Simulation summary

When orthorhombic PtOsO4 (space group Cmmm, no. 65) is calculated with r2SCAN, the net moment is 0.00 μB per atom.
When NaCa3Ag2Sb3 (space group Amm2) is calculated with HSE06, the net moment is 0.00 μB per atom.
We ran AMSET (r2SCAN's bands fitted to HSE06's, with spin-orbit coupling) on trigonal ordered Ga0.5Al0.5S (space group P3m1, no. 156) (temperature: 300, bands: hse06, carriers: holes, doping: 19) and found that its mobility of holes at 300 K by AMSET is 63 cm²/(V s), its mobility of holes at 300 K by AMSET along the second-best axis is 12 cm²/(V s), its share of polar phonons in the pure crystal's scattering of holes at 300 K is 64 %, its rate at which polar phonons scatter holes in the pure crystal at 300 K is 31.2 per ps, its mobility with 10¹⁹ holes per cm³ at 300 K by AMSET is 32 cm²/(V s) and its conductivity with 10¹⁹ holes per cm³ at 300 K by AMSET is 52 S/cm.
When rhombohedral LiIn2P2 (space group R-3m, no. 166) (gap: own, wavelength: 589, thickness: 500) is calculated with r2SCAN, the calculated height of the onset of absorption above the band gap is 0.32 eV, the calculated Kane energy of the transition across the least direct gap is 3.07 eV, the spread of the onset of absorption between polarisations is 0.51 eV, the absorption coefficient at 589 nm is 17.52 per μm and the limiting solar efficiency of a film 500 nm thick is 23.1 %.
When hexagonal NaSrCu2P2 (space group P-6m2, no. 187) is calculated with r2SCAN, the resistivity at 300 K of a square wire 8 nm wide in r2SCAN is 20.5 μΩ cm.
We ran r2SCAN on hexagonal Ir3B2 (space group P63/mmc, no. 194) (no spin) and found that its density is 16.83 g/cm³, its cohesive energy is 6.75 eV/atom and its states at Fermi level is 0.67 per eV per atom.
When NbI4Cl (space group I4) is calculated with r2SCAN+rVV10, the density is 4.59 g/cm³ and the cohesive energy is 3.00 eV/atom.
We ran PBEsol on Li3IrPd2 (space group P-6m2) and found that its resistivity at 300 K is 5.3 μΩ cm.
When tetragonal KCrS (space group P4/nmm, no. 129) is calculated with r2SCAN, the density is 3.09 g/cm³, the energy above competing phases is 198 meV/atom and the cohesive energy is 3.22 eV/atom.
We ran r2SCAN+U on tetragonal MnNbWO6 (space group P42nm, no. 102) and found that its density is 6.77 g/cm³ and its energy above competing phases is 20 meV/atom.
When cubic CrMo3 (space group Fm-3m, no. 225) is calculated with LAK, the volume is 15.3 Å³ per atom.
We ran r2SCAN+rVV10 on orthorhombic Nb10O23I4 (space group Cmm2, no. 35) and found that its net moment is 0.00 μB per atom.
We ran r2SCAN+rVV10 on trigonal LaFeBr (space group P-3m1, no. 164) and found that its density is 5.58 g/cm³, its energy above competing phases is 182 meV/atom, its cohesive energy is 4.43 eV/atom and its states at Fermi level is 0.58 per eV per atom.
When layered LiRhO2 (-1% biaxial strain in the (0001) plane) is calculated with PBEsol, the volume is 9.2 Å³ per atom.
When hexagonal Hf3Mo3SiAs2 (space group P-62m, no. 189) is calculated with r2SCAN, the spin polarisation of the current, negative for the minority spin is 0.0 %, the lowest plasma frequency of any direction is 1.86 eV, the highest plasma frequency of any direction is 3.53 eV, the resistivity times mean free path is 22.9 10⁻¹⁶ Ω m², the resistivity times mean free path, along the best axis is 11.7 10⁻¹⁶ Ω m² and the resistivity times mean free path, along the worst axis is 43.4 10⁻¹⁶ Ω m².
We ran HSE06+D3 on trigonal strontium iodate (space group P3, no. 143) and found that its calculated band gap is 5.23 eV.
When orthorhombic Ca2AuN (space group Cmcm, no. 63) is calculated with r2SCAN, the energy of formation is -0.92 eV per atom.
We ran PBE+D3(BJ) on a (100) film of InSb (about 14 Å thick, with P for the outermost Sb) and found that its density of states within about 0.2 eV of the Fermi level is 0.496 states/eV per atom.
When hexagonal YH3O3 (space group P63, no. 173) is calculated with PBEsol, the static permittivity is 16.5.
When tetragonal KPd2P2 (space group I4/mmm, no. 139) is calculated with r2SCAN, the calculated band gap is 0.00 eV.
When orthorhombic Cs2AgNbSe4 (space group Fddd, no. 70) is calculated with r2SCAN+rVV10, the density is 4.71 g/cm³, the energy above competing phases is -24 meV/atom and the cohesive energy is 3.91 eV/atom.
When tetragonal ordered Cs0.5Na0.5Mn2P2 (space group I4mm, no. 107) is calculated with r2SCAN, the energy of formation is -0.60 eV per atom.
We ran PBEsol on tetragonal HfTaC2 (space group P4/mmm, no. 123) and found that its energy of formation is -0.86 eV per atom.
We ran MACE-MPA-0 (machine-learned potential) on WMoCSi (space group P3m1) and found that its elastic constant C44 is 88.05 GPa, its Poisson's ratio (Hill average) is 0.335, its longitudinal speed of sound in a polycrystal is 5.710 km/s, its transverse speed of sound in a polycrystal is 2.843 km/s and its elastic Debye temperature is 409.6 K.